DFT results

GGA-PBEsol gives BaPdInAl2 [I4mm, no. 107] a cell volume V of 232.5 Å³ and a number of atoms in the cell of 10. r²SCAN+rVV10 predicts that Rb2WNCl5 [I4/mmm] has a cell volume V (36 atoms) of 977.8 Å³ and a volume per atom of 27.16 Å³.